First-principles data

SrPdZn4 (Pmma, #51) | r2SCAN meta-GGA | formation energy per atom -0.32 eV per atom
C3H4N6O2 (P21/c) | r2SCAN+rVV10 | computed min. direct gap 3.60 eV
Cr3CoPd12 (P4/mmm) | r2SCAN meta-GGA | largest sphere-integrated spin magnetic moment 3.44 Bohr magnetons
MgLaAgGa2 (I-4m2, #119) | PET-MAD-S 1.6 (machine-learned potential) (remark: without LO-TO splitting) | highest phonon wavenumber at q = 0 (without LO–TO splitting) 237 cm-1